Calculated properties

K2GaO2F (space group P-3m1) / DFT (PBEsol) / single-crystal elastic constant C33 186.7 GPa / single-crystal elastic constant C44 46.98 GPa / Hill-averaged Poisson ratio 0.309 / polycrystalline longitudinal sound velocity 5.818 km/s / transverse sound velocity vt of the polycrystalline aggregate 3.056 km/s / Debye temperature from elastic constants 428.2 K
scheelite-type BaMoO4 / HSE06+D3 / single-crystal elastic constant C33 89.0 GPa / single-crystal elastic constant C44 30.6 GPa / single-crystal elastic constant C66 37.0 GPa